First-principles data

SnSSe (space group Cm, No. 8), two-dimensional (2D) nanosheet, 1L nanosheet by PBEsol+D3(BJ) -> cleavage energy Ecl 0.63 J m⁻²
Ca4Mn2RuO9 (space group P1) by r2SCAN+U -> cell volume per atom 12.2 Å³/atom
CaUTe₂ (space group P4/mmm, No. 123) by GGA-PBE -> cell volume per atom 28.0 Å³/atom
SnGe₂S₃Se₃ (space group P31m, No. 157), two-dimensional (2D) nanosheet, 1L nanosheet by r2SCAN+rVV10 -> cleavage energy Ecl 0.28 J m⁻²